Simulation summary

When β-RbNdMo2O8 is calculated with r²SCAN, the electron band mass is 3.10 m0.
We ran r²SCAN + SOC on SrZrN2 (space group R-3m) (remark: The undoped crystal's own electrons and holes change the coefficient by 10 μV/K or more up to 10¹⁸ per cm³ at 600 K and up to 10¹⁹ at 900 K, and the second set's often at heavier doping and lower temperature too. Those values, of which some even have their sign reversed, hang on the gap, and on giving electrons and holes the same relaxation time. r2SCAN usually makes a gap too narrow. HSE06 gives these bands a gap of 1.15 eV) and found that its undoped a-axis Seebeck coefficient at 300 K is -268 μV/K, its undoped a-axis Seebeck coefficient at 600 K is -168 μV/K, its undoped a-axis Seebeck coefficient at 900 K is -145 μV/K, its intrinsic c-axis thermopower at 300 K is -721 μV/K, its intrinsic c-axis thermopower at 600 K is -424 μV/K and its intrinsic c-axis thermopower at 900 K is -301 μV/K.
We ran r²SCAN+U on AgMn2Cl6 (space group P-31m) and found that its mean atomic volume is 22.5 Å³/atom.
When rock-salt magnesium sulfide is calculated with r²SCAN+rVV10, the elastic stiffness constant C33 is 157 GPa, the elastic stiffness constant C44 is 60.5 GPa and the elastic stiffness constant C66 is 60.5 GPa.
When ZrCrSi4C6 (space group Pmm2) (-3% uniaxial strain along [001]) is calculated with r²SCAN+SOC, the density of states within about 0.4 eV of the Fermi energy is 0.138 states/eV per atom, the max. atomic spin moment m_s is 2.097 μ_B and the maximum magnitude of the site-projected orbital moment is 0.013 μ_B.
When LaFeGa (space group C2/m) is calculated with r²SCAN, the V_zz(La) is 4.33 ×10²¹ V/m², the quadrupole asymmetry parameter for lanthanum is 0.72, the abs(C_Q) for La is 21.6 MHz, the highest La NQR frequency is 4.37 MHz, the V_zz(Fe) is 7.60 ×10²¹ V/m² and the quadrupole asymmetry parameter for iron is 0.90.
We ran r²SCAN on Ca2NbN3 (space group C2/c) and found that its modulus of rigidity is 89.4 GPa, its modulus of elasticity in tension is 215 GPa, its ν is 0.21, its calculated density is 4.35 g/cm³, its B is 105 GPa and its universal anisotropy index A^U is 1.2.
When SrPbMn2Cl8 (space group I-4m2) is calculated with r²SCAN+U+rVV10, the DOS effective mass m_d* of the conduction band is 1.5 m0, the 300 K effective density of conduction-band states N_C is 4.5e+19 cm⁻³, the energy separation to the next conduction band of the same spin is 0.21 eV, the energy separation to the opposite-spin conduction band minimum is 0.01 eV, the m_h is 1.1 m0 and the valence-band density-of-states effective mass is 2.2 m0.
We ran r²SCAN on ZrZn (space group Pm-3m) and found that its C_abs/V of a small sphere in water (400–700 nm) is 12 μm²/μm³ and its C_abs/V of a small sphere in water (700–1350 nm) is 4.6 μm²/μm³.
We ran r²SCAN+U on CuZnP2O7 (space group P-1) and found that its E above hull is 0.0 meV/atom and its calculated density is 4.23 g/cm³.
When BSi2As (space group I-42d) (+0.5% biaxial strain in the (100) plane) is calculated with MACE-MPA-0 (machine-learned potential), the lowest optical phonon frequency at Γ (imaginary shown as negative) is 94.15 1/cm.
When KTlO (space group C2/m) (at 300 K) is calculated with r²SCAN+rVV10, the median mean free path of heat carriers is 29 nm, the median heat-carrier speed is 1.5 km/s and the median phonon lifetime (heat-carrying modes) is 18 ps.
When Sc4CoNi2Zn (space group R-3m) is calculated with r²SCAN, the abs(C_Q) for Ni is 0.400 MHz, the highest Ni NQR frequency is 0.200 MHz, the V_zz(Zn) is -0.94 ×10²¹ V/m², the quadrupole asymmetry parameter for zinc is 0.00, the abs(C_Q) for Zn is 2.76 MHz and the highest Zn NQR frequency is 0.828 MHz.
We ran r²SCAN+rVV10 on a TiSi2(010) (Cmcm)/ZrO2(100) (Pca2_1) stack and found that its minimum distance across the interface d_min is 1.93 Å and its interfacial dipole energy is -0.19 eV.
When InOAt (space group Pmmn) is calculated with r²SCAN+rVV10, the b-axis hole effective mass is 0.27 m0, the effective mass of holes in the a direction is 1.9 m0 and the c-axis hole mass m_h,c is 47 m0.
When La2NiAuGe4 (space group Amm2) is calculated with PBEsol, the calculated density is 8.484 g/cm³, the average distance from each atom to its closest neighbor is 2.612 Å, the lattice parameter a is 4.327 Å, the b lattice parameter is 4.326 Å, the c is 17.23 Å and the average of the 5 shortest interatomic distances from the Au site is 2.583 Å.
When GeS2 (space group I-42d) (at 600 K) is calculated with r²SCAN, the cubic anharmonic force as a percentage of the harmonic force at classical thermal displacements is 23, the percentage share of four-phonon interactions in the scattering of heat-conducting phonons is 22 and the percentage of κ_lat carried by phonon coherences is 4.
We ran r²SCAN on MnCoAs2 (space group Pnnm) and found that its bare plasma frequency ω_pl is 5.05 eV, its RMS Fermi velocity is 6.70 ×10⁵ m/s, its ρ·λ is 13.6 ×10⁻¹⁶ Ω m², its lowest plasma frequency ω_p is 4.96 eV, its maximum plasma frequency is 5.12 eV and its electrical resistivity times electron mean free path (ρ·λ) for transport along the best axis is 13.2 ×10⁻¹⁶ Ω m².
When Heusler Ru2TiAl is calculated with r²SCAN (remark: metallic, and in good metals electrons carry most of the heat), the carrier thermal conductivity at 300 K according to the Wiedemann–Franz law is 31 W/(m·K), the B/G is 2.31, the longitudinal sound velocity is 6.56 km/s, the shear-wave speed c_s is 3.44 km/s, the average sound speed v_avg is 3.84 km/s, the characteristic Debye temperature Θ is 477 K and the κ_ph,min is 1.3 W/(m·K).
When wolframite-type indium tantalate (+0.5% (001) biaxial strain) is calculated with PBEsol, the electron band mass is 1.01 m0.
We ran HSE06 on the (10-11) face of MnPSe3 (manganese phosphorus triselenide) (space group R-3) (top layer Se, then Mn, Se, Se and P, from the bulk band edges) and found that its conduction band minimum below the vacuum level is 3.31 eV.
When CoGeRuO6 (space group P-31c) is calculated with r²SCAN+U, the average partial charge on cobalt by Bader partitioning is 1.57 e, the average partial charge on germanium by Bader partitioning is 2.54 e, the average partial charge on ruthenium by Bader partitioning is 2.20 e and the average partial charge on oxygen by Bader partitioning is -1.05 e.
When SrPd2AsP3 (space group Imm2) (-1.6% (010) biaxial strain) is calculated with HSE12s, the mean atomic volume is 19.6 Å³/atom.
We ran r²SCAN+rVV10 on C6H8Cl4N4Pt (space group C2/c) and found that its E above hull is 187 meV/atom, its energy of cohesion is 4.43 eV per atom, its calculated density is 2.70 g/cm³ and its ΔH_f (incl. SOC) is -0.283 eV per atom.
We ran r²SCAN on U2OsC2 (space group I4/mmm) and found that its mean imaginary part of the interband dielectric function from 800 to 2500 nm is 46.
We ran r²SCAN+rVV10 on Tl4Dy3TmS8 (space group R-3m) and found that its DOS-weighted average of E − E_VBM over occupied S 3p states is -2.65 eV.
When Co4Ni3 (space group I4/mmm) is calculated with r²SCAN, the mean atomic volume is 10.7 Å³/atom.
When Ba3SiSe4O (space group R3m) is calculated with MACE-MPA-0 (machine-learned potential), the compression modulus is 33 GPa.
We ran r²SCAN+rVV10 on C16H12N2 (space group P21/c) and found that its V_zz(N) is -9.06 ×10²¹ V/m², its quadrupole asymmetry parameter for nitrogen is 0.16, its abs(C_Q) for N is 4.48 MHz and its highest N NQR frequency is 3.54 MHz.
When SnHg4Se4Te (space group I-4m2) is calculated with r²SCAN, the lowest optical phonon frequency at Γ (imaginary shown as negative) is -30.24 1/cm.
We ran r²SCAN+rVV10 and HSE06 on CsMnP (space group P4/nmm) and found that its static k value is 10.3.
We ran r²SCAN+rVV10 shifted to the HSE06 gap on ZnPt(NH3)4(C2O4)2·4H2O (space group Immm) and found that its zero-frequency electronic refractive index is 1.59, its ε_∞ is 2.54, its refractive index n (λ = 589 nm) is 1.61, its long-wavelength Δn is 0.165, its optical anisotropy Δn (589 nm) is 0.176 and its Abbe number V_d is 51.